According to Boltzmann equation in r²SCAN+U, Gd3CuO6 (R-3, rhombohedral) (temperature: 300) has an average frequency-normalised phonon broadening at 300 K from r2SCAN+U Boltzmann transport calculations of 2.00 % and a relative contribution of phonon coherences to the lattice thermal conductivity at 300 K (BTE, r2SCAN+U) of 6.00 %.